Compound & Functional & Remark & Result \\
\hline
ZnTe(110)/InAs(110) heterointerface & HSE06 hybrid DFT & - & valence band offset (film relative to the substrate) -0.11 eV \\
hexagonal CdS(10-10)/Y$_2$SiO$_5$(10-1) heterointerface & r2SCAN+rVV10 with HSE06 band edges & - & valence band offset (film relative to the substrate) 1.81 eV; conduction band offset (film relative to the substrate) -2.56 eV \\
Si$_3$Ge(112) [diamond structure (110)]/CuCl(110) heterointerface & r2SCAN+rVV10 with dielectric-dependent hybrid r2SCAN band edges & this method missed its lab check & valence band offset (film relative to the substrate) 1.23 eV; conduction band offset (film relative to the substrate) -1.01 eV \\